Simulation summary

BiInAu$_{3}$ (space group P2$_{1}$/m, #11) was studied in r²SCAN, where its interband ε2 (0.5 eV) equals 108, its interband ε2 (0.75 eV) equals 74, its interband ε2 (1 eV) equals 54, its interband ε2 (1.25 eV) equals 41, its interband ε2 (1.5 eV) equals 33 and its interband ε2 (2 eV) equals 23.
Ni$_{5}$HfP (space group P4/mmm, #123) was studied in r²SCAN, where its interband ε2 (0.5 eV) equals 29, its interband ε2 (0.75 eV) equals 31, its interband ε2 (1 eV) equals 37, its interband ε2 (1.25 eV) equals 35, its interband ε2 (1.5 eV) equals 31 and its interband ε2 (2 eV) equals 26.
Within r²SCAN, LaTiP2 (space group R-3m) is found to have an interband ε2 (0.5 eV) of 22, an interband ε2 (0.75 eV) of 13, an interband ε2 (1 eV) of 13, an interband ε2 (1.25 eV) of 11, an interband ε2 (1.5 eV) of 11 and an interband ε2 (2 eV) of 13.
Within r²SCAN, Pd$_{3}$SrSi$_{2}$ (space group Imma, #74) is found to have an interband ε2 (0.5 eV) of 57, an interband ε2 (0.75 eV) of 31, an interband ε2 (1 eV) of 19, an interband ε2 (1.25 eV) of 20, an interband ε2 (1.5 eV) of 15 and an interband ε2 (2 eV) of 12.
Bi$_{2}$NiZr$_{4}$ (space group I4/mcm, #140) was studied in r²SCAN, where its interband ε2 (0.5 eV) equals 39, its interband ε2 (0.75 eV) equals 49, its interband ε2 (1 eV) equals 35, its interband ε2 (1.25 eV) equals 32, its interband ε2 (1.5 eV) equals 27 and its interband ε2 (2 eV) equals 16.
Within r²SCAN, Ga$_{2}$Pt$_{2}$PdAc (space group P$\bar{3}$m1, #164) is found to have an interband ε2 (0.5 eV) of 77, an interband ε2 (0.75 eV) of 53, an interband ε2 (1 eV) of 37, an interband ε2 (1.25 eV) of 26, an interband ε2 (1.5 eV) of 21 and an interband ε2 (2 eV) of 15.
Be$_{2}$Ta$_{3}$ (space group P4/mbm, #127) was studied in r²SCAN, where its interband ε2 (3 eV) equals 13 and its interband ε2 (5 eV) equals 11.
Within r²SCAN+rVV10, Au$_{2}$Y$_{6}$TeSe$_{3}$ (space group C2/m, #12) is found to have an interband ε2 (0.5 eV) of 42, an interband ε2 (0.75 eV) of 29, an interband ε2 (1 eV) of 22, an interband ε2 (1.25 eV) of 17, an interband ε2 (1.5 eV) of 14 and an interband ε2 (2 eV) of 8.9.
Within r²SCAN, Au$_{4}$Sr (space group C2/m, #12) is found to have an interband ε2 (3 eV) of 6.7 and an interband ε2 (5 eV) of 5.4.
La4Cu3In (space group Pmm2) was studied in r²SCAN, where its interband ε2 (3 eV) equals 9.0 and its interband ε2 (5 eV) equals 4.9.
Within r²SCAN, HfGeSe (space group P4/nmm, #129) is found to have an interband ε2 (3 eV) of 13 and an interband ε2 (5 eV) of 14.
Within r²SCAN, PtZr$_{3}$N (space group Cmcm, #63) is found to have an interband ε2 (3 eV) of 9.2 and an interband ε2 (5 eV) of 11.
Ni2Ge (space group P21/m) was studied in r²SCAN, where its interband ε2 (3 eV) equals 10 and its interband ε2 (5 eV) equals 9.9.
Within r²SCAN, CaNi4Cu (space group F-43m) is found to have an interband ε2 (3 eV) of 9.6 and an interband ε2 (5 eV) of 5.3.
Within r²SCAN, InAgPdZr (space group F$\bar{4}$3m, #216) is found to have an interband ε2 (3 eV) of 11 and an interband ε2 (5 eV) of 12.
Within r²SCAN, CuPt$_{4}$La$_{2}$P$_{3}$ (space group P$\bar{4}$m2, #115) is found to have an interband ε2 (0.5 eV) of 57, an interband ε2 (0.75 eV) of 26, an interband ε2 (1 eV) of 15, an interband ε2 (1.25 eV) of 20, an interband ε2 (1.5 eV) of 13 and an interband ε2 (2 eV) of 16.
Within r²SCAN, PdNi$_{2}$Si$_{4}$ (space group R$\bar{3}$m, #166) is found to have an interband ε2 (0.5 eV) of 20, an interband ε2 (0.75 eV) of 16, an interband ε2 (1 eV) of 20, an interband ε2 (1.25 eV) of 14, an interband ε2 (1.5 eV) of 11 and an interband ε2 (2 eV) of 15.
Within r²SCAN, CoCaB$_{4}$ (space group Pbam, #55) is found to have an interband ε2 (0.5 eV) of 14, an interband ε2 (0.75 eV) of 15, an interband ε2 (1 eV) of 15, an interband ε2 (1.25 eV) of 12, an interband ε2 (1.5 eV) of 14 and an interband ε2 (2 eV) of 16.
InPd$_{4}$Mg$_{3}$ (space group I4/mmm, #139) was studied in r²SCAN, where its interband ε2 (3 eV) equals 5.8 and its interband ε2 (5 eV) equals 4.8.
Ga$_{4}$Au$_{3}$PdY$_{2}$ (space group P$\bar{4}$m2, #115) was studied in r²SCAN, where its interband ε2 (0.5 eV) equals 69, its interband ε2 (0.75 eV) equals 38, its interband ε2 (1 eV) equals 26, its interband ε2 (1.25 eV) equals 20, its interband ε2 (1.5 eV) equals 19 and its interband ε2 (2 eV) equals 14.
Fe2Co (space group P4/mmm) was studied in r²SCAN, where its interband ε2 (0.5 eV) equals 24, its interband ε2 (0.75 eV) equals 27, its interband ε2 (1 eV) equals 22, its interband ε2 (1.25 eV) equals 20, its interband ε2 (1.5 eV) equals 18 and its interband ε2 (2 eV) equals 19.
Within r²SCAN, NbY$_{4}$N$_{5}$ (space group I4, #79) is found to have an interband ε2 (0.5 eV) of 42, an interband ε2 (0.75 eV) of 11, an interband ε2 (1 eV) of 5.7, an interband ε2 (1.25 eV) of 3.0, an interband ε2 (1.5 eV) of 2.3 and an interband ε2 (2 eV) of 2.1.
Within r²SCAN, Al$_{6}$ZnNi$_{5}$ (space group Cmmm, #65) is found to have an interband ε2 (0.5 eV) of 44, an interband ε2 (0.75 eV) of 20, an interband ε2 (1 eV) of 9.7, an interband ε2 (1.25 eV) of 7.4, an interband ε2 (1.5 eV) of 7.2 and an interband ε2 (2 eV) of 18.
Pt$_{2}$Hf$_{2}$Sr (space group I4/mmm, #139) was studied in r²SCAN, where its interband ε2 (3 eV) equals 7.9 and its interband ε2 (5 eV) equals 8.0.
Sn$_{2}$In$_{6}$Ca (space group P$\bar{3}$m1, #164) was studied in r²SCAN, where its interband ε2 (3 eV) equals 7.5 and its interband ε2 (5 eV) equals 2.1.
Nb$_{2}$Ta$_{3}$B$_{6}$ (space group Cmmm, #65) was studied in r²SCAN, where its interband ε2 (3 eV) equals 14 and its interband ε2 (5 eV) equals 12.
ZnCaGe (space group P$\bar{6}$m2, #187) was studied in r²SCAN, where its interband ε2 (0.5 eV) equals 11, its interband ε2 (0.75 eV) equals 21, its interband ε2 (1 eV) equals 6.6, its interband ε2 (1.25 eV) equals 11, its interband ε2 (1.5 eV) equals 15 and its interband ε2 (2 eV) equals 22.
Sc4CuC2S (space group P-6m2) was studied in r²SCAN, where its interband ε2 (0.5 eV) equals 5.6, its interband ε2 (0.75 eV) equals 11, its interband ε2 (1 eV) equals 15, its interband ε2 (1.25 eV) equals 5.1, its interband ε2 (1.5 eV) equals 6.0 and its interband ε2 (2 eV) equals 14.
Within r²SCAN, ZnZrSc (space group I4mm, #107) is found to have an interband ε2 (3 eV) of 12 and an interband ε2 (5 eV) of 5.9.
NiHfAs (space group Pnma, #62) was studied in r²SCAN, where its interband ε2 (3 eV) equals 14 and its interband ε2 (5 eV) equals 10.
Within r²SCAN, SrNbO3 (space group I4/mcm) is found to have an interband ε2 (0.5 eV) of 0.90, an interband ε2 (0.75 eV) of 0.30, an interband ε2 (1 eV) of 0.20, an interband ε2 (1.25 eV) of 0.18, an interband ε2 (1.5 eV) of 0.18 and an interband ε2 (2 eV) of 0.15.
Ag$_{2}$PtCa$_{8}$ (space group C2/m, #12) was studied in r²SCAN, where its interband ε2 (0.5 eV) equals 70, its interband ε2 (0.75 eV) equals 40, its interband ε2 (1 eV) equals 23, its interband ε2 (1.25 eV) equals 16, its interband ε2 (1.5 eV) equals 13 and its interband ε2 (2 eV) equals 7.2.